{"compound": "Ga2In4P3Sb3", "space_group": "#5", "method": "LDA", "unit-cell volume (Z = 2) [Å³]": 646.6}
{"compound": "rock salt VC", "method": "vdW-DF", "unit cell volume (8 atoms) [Å³]": 74.82}